First-principles data

In the lab, KF (Fm-3m) shows a density of 2.49 g/cm³ (initial density of shock specimen).
Task: estimate the r²SCAN result for B2 potassium fluoride.
Answer: D_calc 2.98 g/cm³ and energy relative to competing phases 57 meV/atom

Q: What does r²SCAN give for Sr3La2Sn3 (P63/mcm)?
A: The D_calc is 4.99 g/cm³, the energy relative to competing phases is 47 meV/atom, the cohesive energy (E_coh) is 3.66 eV per atom and the DOS at E_F is 0.14 per eV per atom.

Task: estimate the r²SCAN result for LiPSe2 (Cc).
Answer: D_calc 3.71 g/cm³ and cohesive energy (E_coh) 3.10 eV per atom

Q: What does r²SCAN+D4 give for germanium diiodide (P63mc)?
A: The D_calc is 4.98 g/cm³ and the energy relative to competing phases is -26 meV/atom.

Task: estimate the r²SCAN+rVV10 result for Lu3ScTe6 (C2/m).
Answer: D_calc 6.93 g/cm³, energy relative to competing phases 54 meV/atom and cohesive energy (E_coh) 4.77 eV per atom

Q: What does r²SCAN give for CaReO3 (Pnma)?
A: The D_calc is 7.79 g/cm³, the energy relative to competing phases is 28 meV/atom and the cohesive energy (E_coh) is 5.94 eV per atom.

Q: What does r²SCAN give for Zn2In(BO3)Br2 (R32)?
A: The D_calc is 3.76 g/cm³ and the cohesive energy (E_coh) is 4.15 eV per atom.

Task: estimate the r²SCAN+rVV10 result for CsVI3 (P63/mmc).
Answer: D_calc 4.93 g/cm³, energy relative to competing phases -31 meV/atom and cohesive energy (E_coh) 3.28 eV per atom

Task: estimate the r²SCAN+U result for CoWF6 (R-3).
Answer: D_calc 5.59 g/cm³ and energy relative to competing phases -44 meV/atom

Task: estimate the r²SCAN result for Bi2Si2O7 (P21/c).
Answer: D_calc 6.36 g/cm³, energy relative to competing phases 42 meV/atom and cohesive energy (E_coh) 5.32 eV per atom

Task: estimate the PBE result for Zr6FeZn2 (P-62m).
Answer: D_calc 6.85 g/cm³, energy relative to competing phases 0 meV/atom, cohesive energy (E_coh) 5.11 eV per atom and DOS at E_F 1.20 per eV per atom

Task: estimate the r²SCAN+U result for SrCrP2O7 (P21/c).
Answer: D_calc 3.68 g/cm³ and energy relative to competing phases 0 meV/atom

Q: What does r²SCAN give for SrCaSb (I4/mmm)?
A: The D_calc is 3.99 g/cm³, the energy relative to competing phases is -45 meV/atom and the cohesive energy (E_coh) is 3.26 eV per atom.

Task: estimate the r²SCAN+rVV10 result for Na2PtSe2 (Cmc21).
Answer: D_calc 6.01 g/cm³, energy relative to competing phases -27 meV/atom and cohesive energy (E_coh) 3.70 eV per atom

Q: What does r²SCAN+rVV10 give for Ti2RuPd (Fm-3m)?
A: The D_calc is 8.46 g/cm³, the energy relative to competing phases is 106 meV/atom, the cohesive energy (E_coh) is 5.83 eV per atom and the DOS at E_F is 1.10 per eV per atom.

Q: What does r²SCAN+U give for MnTcO4 (P-1)?
A: The D_calc is 5.41 g/cm³.

Task: estimate the r²SCAN+rVV10 result for ordered Hg0.75Cd0.25Se (I-42m).
Answer: D_calc 7.41 g/cm³, energy relative to competing phases 22 meV/atom and cohesive energy (E_coh) 2.15 eV per atom

Q: What does r²SCAN+rVV10 give for InSb2S4Cl (P21/m)?
A: The D_calc is 4.36 g/cm³, the energy relative to competing phases is 38 meV/atom and the cohesive energy (E_coh) is 3.31 eV per atom.

Q: What does r²SCAN give for Mg2B3C (Pmm2)?
A: The D_calc is 2.89 g/cm³, the energy relative to competing phases is 43 meV/atom, the cohesive energy (E_coh) is 5.08 eV per atom and the DOS at E_F is 0.08 per eV per atom.

When SnO (P4/nmm) is measured, the density is 6.446 g/cm³ (tetragonal, 273 K) and the cohesive energy is 837.1 kJ/mol, or 4.338 eV per atom (standard enthalpy of atomisation at 298 K).
Q: What does r²SCAN+rVV10 give for α-tin monoxide (P4/nmm)?
A: The D_calc is 6.52 g/cm³, the energy relative to competing phases is 39 meV/atom and the cohesive energy (E_coh) is 4.58 eV per atom.

Q: What does r²SCAN give for V3Be (Pm-3n)?
A: The D_calc is 5.49 g/cm³, the energy relative to competing phases is 67 meV/atom, the cohesive energy (E_coh) is 4.48 eV per atom and the DOS at E_F is 0.88 per eV per atom.

Task: estimate the PBE result for Ti2Ta3WOs4 (Cmmm).
Answer: D_calc 16.62 g/cm³, energy relative to competing phases 3 meV/atom, cohesive energy (E_coh) 8.15 eV per atom and DOS at E_F 0.29 per eV per atom

Q: What does r²SCAN give for ScMgCo4 (F-43m)?
A: The D_calc is 6.28 g/cm³, the cohesive energy (E_coh) is 4.27 eV per atom and the DOS at E_F is 1.026 per eV per atom.

Task: estimate the r²SCAN+rVV10 result for Pt2SnTe2 (C2/m).
Answer: D_calc 10.99 g/cm³, energy relative to competing phases 97 meV/atom, cohesive energy (E_coh) 4.55 eV per atom and DOS at E_F 0.38 per eV per atom

Task: estimate the r²SCAN+rVV10 result for RbTi(CO3)2 (R-3m).
Answer: D_calc 3.36 g/cm³ and cohesive energy (E_coh) 5.92 eV per atom

Q: What does PBE give for rubidium orthoborate (R-3c)?
A: The D_calc is 2.96 g/cm³, the energy relative to competing phases is 35 meV/atom and the cohesive energy (E_coh) is 4.37 eV per atom.

Task: estimate the r²SCAN+U result for CoPa2O6 (I41/acd).
Answer: D_calc 9.20 g/cm³ and energy relative to competing phases 5 meV/atom

Task: estimate the r²SCAN result for PbSnSe2 (R-3m).
Answer: D_calc 7.07 g/cm³, energy relative to competing phases 28 meV/atom and cohesive energy (E_coh) 3.32 eV per atom

Q: What does r²SCAN give for Ir2CoAl (Fm-3m)?
A: The D_calc is 14.81 g/cm³, the cohesive energy (E_coh) is 6.08 eV per atom and the DOS at E_F is 1.215 per eV per atom.

Q: What does r²SCAN give for Ni3Pt3SnTe2 (I4mm)?
A: The D_calc is 12.11 g/cm³, the energy relative to competing phases is 138 meV/atom, the cohesive energy (E_coh) is 4.49 eV per atom and the DOS at E_F is 0.34 per eV per atom.

In the lab, TaP2 (C2/m) shows a density of 8.521 g/cm³ (X-ray).
Task: estimate the r²SCAN result for tantalum diphosphide (C2/m).
Answer: D_calc 8.44 g/cm³, energy relative to competing phases -58 meV/atom, cohesive energy (E_coh) 5.65 eV per atom and DOS at E_F 0.05 per eV per atom

Task: estimate the PBE result for sodium orthostannate (P-1).
Answer: D_calc 3.24 g/cm³, energy relative to competing phases 44 meV/atom and cohesive energy (E_coh) 3.72 eV per atom